Calculated properties

compound	symmetry	system	functional	remark	result	observed
tetragonal Pd5ZrSc4	#123	(1 1 0) surface, film 6.8 angstroms in thickness	r2SCAN	-	density of states N(E) averaged over approximately EF ± 0.2 eV 0.694 states/eV per atom	-
monoclinic MnHgH6	#12	-	SCAN+rVV10	-	density of states N(E) averaged over approximately EF ± 0.2 eV 0.096 states/eV per atom; spin polarization near the Fermi level -10.09 %; max. atomic spin moment ms 3.088 μ_B	-
cubic SnU	#221	-	r2SCAN	-	density of states N(E) averaged over approximately EF ± 0.2 eV 1.626 states/eV per atom; average electron speed at the Fermi level 2.255 10⁵ m/s; spin polarization near the Fermi level 68.65 %; max. atomic spin moment ms 2.987 μ_B	-
monoclinic AuSrSe2	#12	-	r2SCAN	doubtful: the cells may differ in a second way, such as a distortion that only some of them made, so their differences needn't come from the stated change	density of states N(E) averaged over approximately EF ± 0.2 eV 0.930 states/eV per atom; average electron speed at the Fermi level 2.340 10⁵ m/s	-
tetragonal Rh2ZrHf3	#123	-	rev-vdW-DF2	-	density of states N(E) averaged over approximately EF ± 0.2 eV 0.792 states/eV per atom	-
hexagonal MnS2	#186	(0001)-plane biaxial strain: -3.6%	LDA	-	density of states N(E) averaged over approximately EF ± 0.2 eV 0.653 states/eV per atom; spin polarization near the Fermi level -4.45 %; max. atomic spin moment ms 1.907 μ_B	unstrained MnS2 (pyrite, Pa-3): ordered moment 5 μB (for Mn)
rhombohedral Co3Ge2Te2	#166	-	PBEsol	-	density of states N(E) averaged over approximately EF ± 0.2 eV 1.004 states/eV per atom; spin polarization near the Fermi level -26.57 %; max. atomic spin moment ms 0.185 μ_B	-
tetragonal U2N2Te	#139	-	BLYP	-	density of states N(E) averaged over approximately EF ± 0.2 eV 1.250 states/eV per atom; spin polarization near the Fermi level 98.69 %; max. atomic spin moment ms 1.925 μ_B	-
Sc3Sb2	R-3m	on the lattice of Sc3Bi2	PBEsol	-	density of states N(E) averaged over approximately EF ± 0.2 eV 1.012 states/eV per atom	-
cubic Ir3U	#221	(1 1 1) surface, film 11.6 angstroms in thickness	HSEsol	-	density of states N(E) averaged over approximately EF ± 0.2 eV 0.514 states/eV per atom	-
cubic Fe4MnV	#216	in the VMoFe4 lattice	PBEsol	doubtful	density of states N(E) averaged over approximately EF ± 0.2 eV 1.214 states/eV per atom; spin polarization near the Fermi level -20.57 %; G_VRH 102.1 GPa; VRH Young's modulus 256.7 GPa; elastic constant C11 281.3 GPa; elastic constant C12 122.8 GPa	-
trigonal Pt2TaSSe5	#156	(0001)-plane biaxial strain: +1.6%, cell clamped out of plane	SCAN	-	density of states N(E) averaged over approximately EF ± 0.2 eV 0.251 states/eV per atom	-
orthorhombic Bi2Ba	#63	-	PBEsol	-	density of states N(E) averaged over approximately EF ± 0.2 eV 0.356 states/eV per atom; E − E(P21/m) 16.56 meV/atom	-
tetragonal VTa8	#139	-	LDA	-	density of states N(E) averaged over approximately EF ± 0.2 eV 1.372 states/eV per atom	-
orthorhombic CuNiRuTa	#47	-	PBEsol	-	density of states N(E) averaged over approximately EF ± 0.2 eV 0.237 states/eV per atom; average electron speed at the Fermi level 3.674 10⁵ m/s	-
VIr8	I4/mmm	(110) surface, 11.4 Å film	r2SCAN	-	density of states N(E) averaged over approximately EF ± 0.2 eV 1.074 states/eV per atom	-
Mo2Co3Si4	Imm2	+2.4% biaxial strain in the (001) plane	r2SCAN	-	density of states N(E) averaged over approximately EF ± 0.2 eV 0.728 states/eV per atom; avg. in-plane stress (+ = tension) 7.925 GPa	-
cubic NiRhNb6	#200	-	HSE06	-	density of states N(E) averaged over approximately EF ± 0.2 eV 0.571 states/eV per atom; G_VRH 88.20 GPa; VRH Young's modulus 232.0 GPa; elastic constant C11 381.6 GPa; elastic constant C12 123.0 GPa; elastic constant C44 67.97 GPa	-
trigonal GaAl3AsBi3	#156	-	LDA	-	density of states N(E) averaged over approximately EF ± 0.2 eV 0.063 states/eV per atom; G_VRH 26.78 GPa; VRH Young's modulus 68.34 GPa; elastic constant C11 88.18 GPa; elastic constant C12 36.37 GPa; elastic constant C13 24.53 GPa	-
tetragonal TaHfGe	#129	-	optB86b-vdW	-	density of states N(E) averaged over approximately EF ± 0.2 eV 0.396 states/eV per atom	-
rhombohedral La5As4Sb	#166	-	HSE06	-	density of states N(E) averaged over approximately EF ± 0.2 eV 0.063 states/eV per atom	-
V5Ge	Cmmm	-	PBEsol	-	density of states N(E) averaged over approximately EF ± 0.2 eV 0.904 states/eV per atom; G_VRH 69.09 GPa; VRH Young's modulus 185.6 GPa; ν_VRH 0.344; isotropic aggregate VP 6.460 km s⁻¹; transverse wave speed cT in a polycrystalline solid 3.154 km s⁻¹	-
orthorhombic RuTi2	#63	(0 0 1) surface, film 11.0 angstroms in thickness	HISS	-	density of states N(E) averaged over approximately EF ± 0.2 eV 0.585 states/eV per atom	-
cubic InPdPtSc	#216	-	r2SCAN	-	density of states N(E) averaged over approximately EF ± 0.2 eV 0.446 states/eV per atom; average electron speed at the Fermi level 7.075 10⁵ m/s; Drude plasma energy ħω_p averaged over directions 5.959 eV; direction-averaged resistivity scaling figure of merit (ρ0λ) 10.20 10⁻¹⁶ Ω m²	-
CdHgMgTe3	I4mm	at 1 GPa	PBEsol	-	density of states N(E) averaged over approximately EF ± 0.2 eV 0.344 states/eV per atom	-
TaWAu	P4/nmm	-	HSE06	-	density of states N(E) averaged over approximately EF ± 0.2 eV 0.505 states/eV per atom	-
rhombohedral CuNiIrBa	#160	-	r2SCAN	-	density of states N(E) averaged over approximately EF ± 0.2 eV 0.532 states/eV per atom; average electron speed at the Fermi level 3.059 10⁵ m/s	-
tetragonal Mo2CrTa3	#123	-	HSE06	-	density of states N(E) averaged over approximately EF ± 0.2 eV 0.704 states/eV per atom	-
ZrPdGe	P21/m	(010) surface, 7.9 Å film	PBEsol	-	density of states N(E) averaged over approximately EF ± 0.2 eV 0.623 states/eV per atom	-
Y2Pt3AuAl2	P3m1	on the lattice of Y2Pt3NiAl2	r2SCAN+rVV10	-	density of states N(E) averaged over approximately EF ± 0.2 eV 0.487 states/eV per atom	-
NbW2Co4	I4mm	on the lattice of NbW2Mo4	r2SCAN	-	density of states N(E) averaged over approximately EF ± 0.2 eV 0.758 states/eV per atom; spin polarization near the Fermi level -7.19 %; max. atomic spin moment ms 2.130 μ_B	-
cubic TlY3C	#221	in the Sc3TlC lattice	r2SCAN	-	density of states N(E) averaged over approximately EF ± 0.2 eV 0.158 states/eV per atom; G_VRH 107.6 GPa; VRH Young's modulus 270.6 GPa; elastic constant C11 359.0 GPa; elastic constant C12 99.62 GPa; elastic constant C44 94.93 GPa	-